Calculated properties

We ran r2SCAN on LiCuNi₈Co₈Ga₆O₃₂ [P-4m2] (remark: the magnetic order is undecided) and found that its net moment is 12.00 μB/formula unit.

When Sr₂UMnO₆ [Fm-3m] is calculated with r2SCAN, the magnetic moment is 5.0 μB per formula unit.